r2SCAN+rVV10 gives tetragonal SnO2 (tin dioxide) (P4_2/mmc) a cell volume of 339.0 Å³ and a number of atoms in the cell of 12.

DFT (PBE) predicts that Cs2NaAu (R-3m) has a cell volume (hexagonal axes, Z = 3) of 746.3 Å³.

PET-MAD-S 1.6 (machine-learned potential) predicts that cadmium germanium phosphide chalcopyrite has a cell volume of 360.0 Å³ and a number of formula units Z of 4.

rev-vdW-DF2 gives Hf2S3Te (P3m1) a cell volume of 141.7 Å³ and a number of formula units Z of 1.

r2SCAN+U gives monoclinic SrFe(SO4)2 (C2/m) a cell volume (24 atoms) of 320.6 Å³.

MACE-MPA-0+D3(BJ) (machine-learned potential) predicts that ScGaO3 (Cm) has a cell volume (Z = 4) of 228.2 Å³ and a volume per atom of 11.41 Å³.

DFT (PBEsol) gives tetragonal Ta3W2Mo (P4/mmm) a cell volume (6 atoms) of 98.78 Å³.

PET-OMAD-S (machine-learned potential) gives orthorhombic InS (indium monosulfide) (Pnnm) a cell volume of 184.5 Å³ and a number of formula units Z of 4.